Simulation summary

We ran SevenNet-l3i5 (machine-learned potential) on Mg$_{5}$ZnO$_{6}$ in P$\bar{4}$m2 and found that its volume of the unit cell (12 atoms) is 179.9 Å³ and its volume per atom is 14.99 Å³.

We ran r2SCAN meta-GGA on Ho$_{2}$Co$_{2}$SnC in Immm and found that its unit-cell volume is 213.1 Å³, its number of formula units Z is 2 and its volume per atom is 17.76 Å³.

When Pt$_{2}$GeSi in Pmc2$_{1}$ is calculated with PET-MAD-S 1.6 (machine-learned potential), the unit-cell volume is 126.4 Å³ and the number of formula units Z is 2.

We ran DFT (PBE) on MnPd$_{6}$Ni$_{5}$ in P4/mmm and found that its unit cell volume is 162.5 Å³, its number of atoms in the cell is 12 and its volume per atom is 13.54 Å³.

When MgSb$_{2}$ in Cmce is calculated with TM, the unit-cell volume (36 atoms) is 987.3 Å³ and the volume per atom is 27.43 Å³.

We ran r2SCAN meta-GGA on KGaF$_{3}$ in P$\bar{1}$ and found that its unit cell volume is 172.2 Å³ and its number of formula units Z is 2.

We ran DFT (PBEsol) on Ba$_{4}$BiI$_{5}$ in Immm and found that its unit-cell volume is 941.5 Å³ and its number of formula units Z is 2.

We ran PET-OMat-S (machine-learned potential) on HfSi$_{5}$C$_{5}$Sn in P3m1 and found that its cell volume is 158.0 Å³, its number of formula units Z is 1 and its volume per atom is 13.17 Å³.

When Sr$_{3}$PbCu$_{2}$O$_{4}$F$_{4}$ in Amm2 is calculated with r2SCAN meta-GGA, the volume of the unit cell is 407.8 Å³ and the number of atoms in the cell is 28.

We ran PET-OMAD-S+D3(BJ) (machine-learned potential) on MoCrO$_{3}$S$_{3}$ in Pm and found that its unit cell volume (Z = 1) is 150.5 Å³ and its volume per atom is 18.81 Å³.

When Sr$_{4}$S$_{3}$O in Pm$\bar{3}$m is calculated with DFT (PBE), the unit cell volume (8 atoms) is 206.3 Å³.

When LaLuO$_{2}$I$_{2}$ in P4mm is calculated with r2SCAN+D4, the conventional cell volume is 149.3 Å³ and the number of formula units Z is 1.

When In$_{3}$Ga$_{2}$AlN$_{3}$As$_{3}$ in Cm is calculated with DFT (PBEsol), the conventional cell volume is 445.7 Å³, the number of atoms in the cell is 24 and the volume per atom is 18.57 Å³.

We ran r2SCAN meta-GGA on Cu$_{2}$CdSnSeTe$_{3}$ in Aem2 and found that its unit cell volume is 921.2 Å³ and its number of formula units Z is 4.

When Zr3IrCoNiAl3 in P-6 is calculated with DFT (PBEsol), the volume of the unit cell is 143.6 Å³ and the number of atoms in the cell is 9.

When spinel tritin tetranitride is calculated with r2SCAN meta-GGA, the unit cell volume is 738.1 Å³ and the number of atoms in the cell is 56.

When tellurium disulfide in R$\bar{3}$m is calculated with optB86b-vdW, the conventional cell volume (hexagonal axes, 9 atoms) is 224.1 Å³.

We ran rVV10 on MgCu$_{2}$SiSe$_{3}$Te in Cm and found that its unit cell volume is 390.3 Å³ and its number of formula units Z is 2.

When vanadium oxymonochloride in Pmmn is calculated with SevenNet-0+D3(BJ) (machine-learned potential), the volume of the conventional unit cell is 98.55 Å³, the number of atoms in the cell is 6 and the volume per atom is 16.42 Å³.

We ran r2SCAN+D4 on Y$_{3}$Bi$_{2}$I$_{2}$ in R$\bar{3}$m and found that its volume of the unit cell (hexagonal axes, Z = 3) is 726.4 Å³.

We ran PET-OMAD-S+D3(BJ) (machine-learned potential) on ScGaAl$_{4}$N$_{6}$ in Cm and found that its unit-cell volume is 263.6 Å³ and its number of formula units Z is 2.

When SrGeO3 in P212121 is calculated with DFT (PBE), the unit cell volume is 312.0 Å³ and the number of formula units Z is 4.

When Ba3Er2P4S16 in Pbcn is calculated with optB88-vdW, the unit cell volume is 2473 Å³ and the number of formula units Z is 4.

When V$_{2}$RhPd$_{2}$ in I4/mmm is calculated with MACE-MPA-0 (machine-learned potential), the unit cell volume is 143.4 Å³ and the number of formula units Z is 2.

When AgScP$_{2}$S$_{6}$ in P$\bar{3}$1c is calculated with r2SCAN+D4, the cell volume (Z = 2) is 427.2 Å³.

When Rb$_{3}$Ho(BO$_{3}$)$_{2}$ in P$\bar{3}$m1 is calculated with r2SCAN meta-GGA, the unit cell volume is 191.2 Å³ and the number of atoms in the cell is 12.

When YCu$_{2}$Al$_{3}$ in P6/mmm is calculated with AM05, the unit cell volume is 96.86 Å³ and the number of atoms in the cell is 6.

When hafnium(IV) silicate in I4$_{1}$/amd is calculated with r2SCAN0, the cell volume V (Z = 4) is 255.2 Å³ and the volume per atom is 10.64 Å³.

We ran SOGGA on Ti$_{5}$C$_{4}$O in R$\bar{3}$m and found that its cell volume (hexagonal axes, 30 atoms) is 294.5 Å³ and its volume per atom is 9.818 Å³.

We ran r2SCAN meta-GGA on FeRuSi2 in Fm-3m and found that its conventional cell volume is 182.2 Å³ and its number of formula units Z is 4.

When NaOH·4H2O in Amm2 is calculated with r2SCAN+rVV10, the conventional cell volume is 246.3 Å³ and the number of atoms in the cell is 30.

We ran r2SCAN meta-GGA on La$_{2}$Au$_{3}$GaGe$_{4}$ in P$\bar{4}$m2 and found that its cell volume is 210.5 Å³ and its number of atoms in the cell is 10.